First-principles data

InSe on SnS2
functional: HSE06 with r²SCAN's spin-orbit shift
calculated band gap E_g of SnS2: 2.457 eV
calculated band gap E_g of InSe: 2.388 eV

1L-MoO3/1L-CdI2
functional: HSE06 with r²SCAN's spin-orbit shift
remark: unreliable, as it has next to no gap
calculated band gap E_g of CdI2: 3.12 eV
calculated band gap E_g of MoO3: 3.04 eV

WSTe on BiTeI
functional: HSE06 with r²SCAN's spin-orbit shift
remark: unreliable, as it has next to no gap
calculated band gap E_g of BiTeI: 1.17 eV
calculated band gap E_g of WSTe: 1.65 eV

1L-PbI2/1L-MoSi2N4
functional: HSE06 with r²SCAN's spin-orbit shift
calculated band gap E_g of MoSi2N4: 2.40 eV
calculated band gap E_g of PbI2: 2.54 eV

1L-MgCl2/1L-SnS2
functional: HSE06 with r²SCAN's spin-orbit shift
calculated band gap E_g of SnS2: 2.46 eV
calculated band gap E_g of MgCl2: 7.44 eV

1L-Sb2Te2Se/1L-HfSe2
functional: HSE06 with r²SCAN's spin-orbit shift
calculated band gap E_g of HfSe2: 1.132 eV
calculated band gap E_g of Sb2Te2Se: 0.762 eV

Bi2Te2Se on PtSSe
functional: HSE06 with r²SCAN's spin-orbit shift
calculated band gap E_g of PtSSe: 2.11 eV

1L-ZrSeS/1L-MoTeS
functional: HSE06 with r²SCAN's spin-orbit shift
calculated band gap E_g of MoTeS: 1.49 eV
calculated band gap E_g of ZrSeS: 1.38 eV

1L-ZrSe3/1L-BiITe
functional: HSE06 with r²SCAN's spin-orbit shift
calculated band gap E_g of BiITe: 1.17 eV
calculated band gap E_g of ZrSe3: 1.22 eV

1L-YOBr/1L-GaS
functional: HSE06 with r²SCAN's spin-orbit shift
calculated band gap E_g of GaS: 3.30 eV
calculated band gap E_g of YOBr: 5.89 eV